When Mn2GeSe5 (P-1) is calculated with HSE06+D3, the cell volume V is 352.5 Å³ and the number of atoms in the cell is 16.
We ran r²SCAN on monoclinic BaSeO3 (P21/m, monoclinic) and found that its cell volume V (Z = 2) is 174.9 Å³ and its volume per atom is 17.49 Å³.
We ran r²SCAN on hexagonal Cs2RbAl3Si3 (P63/mcm, hexagonal) and found that its cell volume V (Z = 2) is 576.5 Å³.
We ran r²SCAN on rhombohedral La2(CN2)3 (R-3c, rhombohedral) and found that its cell volume V (hexagonal axes, Z = 6) is 1280 Å³ and its volume per atom is 19.39 Å³.
We ran PET-OMat-S+D3(BJ) (machine-learned potential) on trigonal SrCa2O3 (P-3m1, trigonal) and found that its cell volume V is 89.09 Å³ and its number of atoms in the cell is 6.
When orthorhombic HfTi3O8 (Imm2, orthorhombic) is calculated with PBE+U, the cell volume V is 548.2 Å³ and the number of formula units Z is 4.
We ran r2SCANh on triclinic Cu16CdGa15Se16S15At (P1, triclinic) and found that its cell volume V (64 atoms) is 1322 Å³ and its volume per atom is 20.65 Å³.
We ran PBE+D3(BJ) on trigonal TiSnS3Se (P3m1, trigonal) and found that its cell volume V (6 atoms) is 127.4 Å³.
When trigonal ordered Hg0.5Mg0.5S0.75Se0.25 (P3m1, trigonal) is calculated with PET-OMAD-S (machine-learned potential), the cell volume V (8 atoms) is 198.0 Å³.
When rhombohedral VNbSi2 (R-3m, rhombohedral) is calculated with GGA-PBEsol, the cell volume V (hexagonal axes, 12 atoms) is 182.9 Å³ and the volume per atom is 15.24 Å³.
When orthorhombic Ba2In2Se5 (Pbca, orthorhombic) is calculated with HSE, the cell volume V (72 atoms) is 2282 Å³.
When tetragonal Sr2Ag (I4/mcm, tetragonal) is calculated with vdW-DF3-opt1, the cell volume V is 430.1 Å³, the number of atoms in the cell is 12 and the volume per atom is 35.84 Å³.
We ran rev-vdW-DF2 on tetragonal KCuH2 (I-42d, tetragonal) and found that its cell volume V is 216.5 Å³ and its number of atoms in the cell is 16.
We ran GGA-PBEsol on trigonal Fe3Co2 (P-3m1, trigonal) and found that its cell volume V is 61.21 Å³ and its number of formula units Z is 1.
We ran HSE on CsSnBr3 (P4/mbm) and found that its cell volume V is 397.6 Å³ and its number of formula units Z is 2.
We ran GGA-PBE on wurtzite GaP (P63mc) and found that its cell volume V (Z = 2) is 83.45 Å³.
When B2 AgMg (Pm-3m) is calculated with GGA-PBE (remark: doubtful), the cell volume V (Z = 1) is 37.04 Å³.
When Pd4Ge (P4/nbm) is calculated with HSE, the cell volume V (10 atoms) is 156.6 Å³ and the volume per atom is 15.66 Å³.
We ran MS-B86bl on orthorhombic Sr2Al3Ge (Pmm2, orthorhombic) and found that its cell volume V is 165.0 Å³, its number of atoms in the cell is 6 and its volume per atom is 27.51 Å³.
We ran MS-B86bl on cubic Cu5Ag (F-43m, cubic) and found that its cell volume V is 307.0 Å³ and its number of formula units Z is 4.
We ran vdW-DF-cx on orthorhombic SiGe (Pmma, orthorhombic) and found that its cell volume V is 87.80 Å³, its number of formula units Z is 2 and its volume per atom is 21.95 Å³.
We ran MEAM (force field) on monoclinic Ni3Cu4 (C2/m, monoclinic) and found that its cell volume V is 159.7 Å³, its number of formula units Z is 2 and its volume per atom is 11.41 Å³.
When triclinic Sn2Si (P-1, triclinic) is calculated with r²SCAN, the cell volume V (72 atoms) is 2171 Å³ and the volume per atom is 30.15 Å³.
We ran r2SCAN+rVV10 on trigonal LaH2 (P-3m1, trigonal) and found that its cell volume V is 47.55 Å³, its number of atoms in the cell is 3 and its volume per atom is 15.85 Å³.
We ran GGA-PBEsol on B3 TiN and found that its cell volume V (8 atoms) is 94.39 Å³.
We ran PET-OMAD-S (machine-learned potential) on trigonal Ga2Al2P3As (P3m1, trigonal) and found that its cell volume V is 167.2 Å³, its number of formula units Z is 1 and its volume per atom is 20.90 Å³.
When tetragonal BaAg8As4 (I4/m, tetragonal) is calculated with r²SCAN, the cell volume V (26 atoms) is 552.5 Å³ and the volume per atom is 21.25 Å³.
We ran r²SCAN on orthorhombic Ca2Pt4Ga3 (Cmce, orthorhombic) and found that its cell volume V is 642.2 Å³ and its number of formula units Z is 4.
We ran rev-vdW-DF2 on orthorhombic HfVB2 (Amm2, orthorhombic) and found that its cell volume V (8 atoms) is 87.94 Å³ and its volume per atom is 10.99 Å³.
We ran r²SCAN on MgNi6Si6 (P6/mmm) and found that its cell volume V is 155.1 Å³ and its number of atoms in the cell is 13.
When monoclinic K2Pd(NO3)4 (P21/c, monoclinic) is calculated with r²SCAN, the cell volume V is 560.1 Å³ and the number of atoms in the cell is 38.
We ran r2SCAN+rVV10 on TaFeRuIn (F-43m) and found that its cell volume V (Z = 4) is 245.4 Å³.